Computed values

We ran r²SCAN+U on VSiO(PO4)2 (space group P4/ncc) and found that its net magnetic moment μ is 0.00 μ_B/atom. We ran r²SCAN+rVV10 on CrF6Ni (space group R-3) (-1% (0001) biaxial strain) and found that its net magnetic moment μ is 0.00 μ_B/atom. When ErInO3 (space group P6_3cm) is calculated with r²SCANh (remark: 4f moments left out), the net magnetic moment μ is 0.00 μ_B/atom. We ran r²SCAN+rVV10 on TiWS4 (space group P21/m) and found that its net magnetic moment μ is 0.00 μ_B/atom. We ran DFT (r2SCAN) on CrNbPt6 (space group P4/mmm) and found that its net magnetic moment μ is 0.46 μ_B/atom. We ran AM05 on MnCuPtAu (space group Pmmm) and found that its net magnetic moment μ is 0.00 μ_B/atom. We ran r²SCAN+rVV10 on TiMoBi (space group Cmcm) and found that its net magnetic moment μ is 0.07 μ_B/atom. We ran DFT (r2SCAN) on Ge4In2Ir4Sr (space group I-42m) and found that its net magnetic moment μ is 0.00 μ_B/atom. We ran DFT (PBEsol) on ZnLa2VO6 (space group R-3) and found that its net magnetic moment μ is 0.10 μ_B/atom. We ran r²SCAN+U on ZnCrVO4 (space group Imma) and found that its net magnetic moment μ is 0.14 μ_B/atom. When a (10-10)-oriented surface of Au2U (space group P6/mmm) (film thickness 16.6 Å) is calculated with rVV10 (remark: not the ground state), the net magnetic moment μ is 0.94 μ_B/atom. When CrO6TeY (space group P-31c) is calculated with r²SCAN+U, the net magnetic moment μ is 0.00 μ_B/atom.